Calculations on Zr2TeSe in Pmc21 with MACE-MPA-0 (machine-learned potential) yield a volume of the conventional unit cell of 182.5 Å³ and a number of formula units Z of 2.
Calculations on tetragonal PdCuAu₆ in No. 139 with EAM (force field) yield a volume of the conventional unit cell (Z = 2) of 257.2 Å³ and a volume per atom of 16.07 Å³.
Calculations on rhombohedral Ca₂RhPt₃ in No. 166 with PET-OMat-S (machine-learned potential) yield a volume of the conventional unit cell (hexagonal axes, 18 atoms) of 337.3 Å³.
Calculations on tetragonal MgHgS₂ in No. 123 with PBEsol yield a volume of the conventional unit cell of 76.83 Å³ and a number of atoms in the cell of 4.
With MACE-MPA-0 (machine-learned potential), we obtain for orthorhombic SrSiOSe₂ in No. 19 a volume of the conventional unit cell of 479.9 Å³ and a number of atoms in the cell of 20.
Calculations on cubic Ba₂CaRuO₆ in No. 225 with WC (remark: not the ground state) yield a volume of the conventional unit cell of 572.6 Å³ and a number of formula units Z of 4.
With r²SCAN, we obtain for chalcopyrite BeGeP₂ a volume of the conventional unit cell of 279.5 Å³, a number of atoms in the cell of 16 and a volume per atom of 17.47 Å³.
With r²SCAN, we obtain for TaCo2Ni in R-3m a volume of the conventional unit cell (hexagonal axes, Z = 9) of 426.2 Å³.